DFT results

Bi2FeSrO6 (R3, No. 146), +3% [0001] uniaxial strain
functional: PET-OMat-S (machine-learned potential)
V/N: 15.4 Å^3/atom

Sc4Te3Se (Cmmm)
functional: DFT-PBEsol
V/N: 23.3 Å^3/atom

α-Ti3C2Al
functional: r²SCAN+rVV10
V/N: 12.6 Å^3/atom

Al4CoAs4Se (R3m, No. 160)
functional: PET-OMat-S (machine-learned potential)
V/N: 23.1 Å^3/atom

Al8Pd4Ca (I4/mmm, No. 139)
functional: DFT-r2SCAN
V/N: 16.1 Å^3/atom

Mg3Hg2S4Se (I-4m2, No. 119)
functional: PET-MAD-S 1.6 (machine-learned potential)
V/N: 24.7 Å^3/atom

AlSn2Ni2 (P-3m1, No. 164)
functional: r²SCAN+rVV10
V/N: 16.4 Å^3/atom

ordered SrSe0.75S0.25 (R-3m, No. 166)
functional: r²SCAN+rVV10
V/N: 29.6 Å^3/atom

YInSn (P3m1)
functional: DFT-r2SCAN
V/N: 27.4 Å^3/atom

Ag2Pd3Ca8 (Cmmm, No. 65)
functional: DFT-r2SCAN
V/N: 28.3 Å^3/atom

Al3NiHf2 (R-3m, No. 166)
functional: DFT (LDA)
V/N: 15.5 Å^3/atom

NbSr2O4 (I4/mmm, No. 139), +2% [110] uniaxial strain
functional: MACE-MPA-0 (machine-learned potential)
V/N: 15.1 Å^3/atom

Al2ZnCu5 (I4/mmm, No. 139)
functional: DFT-r2SCAN
V/N: 12.4 Å^3/atom

CrOF3 (P41, No. 76)
functional: r²SCAN+U
V/N: 11.8 Å^3/atom

CoRuMoNb (F-43m, No. 216)
functional: DFT-PBEsol
V/N: 14.0 Å^3/atom

NaCl3 (Pm-3n, No. 223)
functional: DFT-r2SCAN
V/N: 20.4 Å^3/atom

Ag7Au3 (C2/m, No. 12)
functional: DFT-PBEsol
V/N: 16.7 Å^3/atom

GeVAsO6 (P312)
functional: DFT-HSE06
V/N: 11.3 Å^3/atom

GaRu2V (P4/mmm, No. 123)
functional: PET-MAD-S 1.6 (machine-learned potential)
V/N: 13.5 Å^3/atom

PdSeS (P212121, No. 19)
functional: r²SCAN+rVV10
V/N: 20.5 Å^3/atom

HgZn3S4 (Pmn21)
functional: DFT-r2SCAN
V/N: 21.0 Å^3/atom

FeNi3Pd6 (P21/m)
functional: DFT-r2SCAN
V/N: 13.6 Å^3/atom

In3RuLa8 (P63mc, No. 186)
functional: DFT-r2SCAN
V/N: 32.0 Å^3/atom

Al2NbVO8 (Pmma), 2 + 2 superlattice
functional: DFT-PBEsol
V/N: 11.6 Å^3/atom

Cu6YO8 (Fm-3m, No. 225)
functional: DFT-r2SCAN
V/N: 13.1 Å^3/atom

HgCu2SiTe2S2 (C2, No. 5)
functional: DFT-r2SCAN
V/N: 23.3 Å^3/atom

AlAgRb2I6 (Fm-3m, No. 225)
functional: DFT-r2SCAN
V/N: 38.9 Å^3/atom

La5GeS5 (C2/m)
functional: r²SCAN+rVV10
V/N: 28.8 Å^3/atom

In5N3As2 (C2, No. 5)
functional: PET-OMat-S (machine-learned potential)
V/N: 20.5 Å^3/atom

Rh2Ni5Cr2 (C2/m, No. 12)
functional: DFT-r2SCAN
V/N: 11.8 Å^3/atom

PdLaGe2Si (I4mm, No. 107), (100) biaxial strain, ε = -2%
functional: MACE-MPA-0 (machine-learned potential)
V/N: 19.6 Å^3/atom

Sc2Ti2O7 (Amm2)
functional: DFT-r2SCAN
V/N: 12.2 Å^3/atom